Within HSE06 with spin–orbit coupling, electron carriers in silicon diselenide (I4/mcm) is found to have a Seebeck coefficient at 600 K (doping 1e+18 per cm³) of -520 μV/K, a Seebeck coefficient at 600 K (doping 1e+19 per cm³) of -324 μV/K, a Seebeck coefficient at 600 K (doping 1e+20 per cm³) of -158 μV/K and a Seebeck coefficient at 600 K (doping 1e+21 per cm³) of -97 μV/K. Within r²SCAN+rVV10, LiCuNpTe3 (Pmma) is found to have an energy above hull of 64 meV/atom, a cohesive energy of 3.88 eV/atom and a density of 6.86 g/cm³. A dilute Bi solute in L12 Mn3Ge (Pm-3m) was studied in DFT (r2SCAN) (remark: it replaces Ge), where its heat of solution at saturation equals 1.31 eV and its change of volume equals 16.5 Å³ per solute atom. Be2SnSiP4 (I-4) was studied in r²SCAN+rVV10, where its formation energy equals -0.36 eV per atom.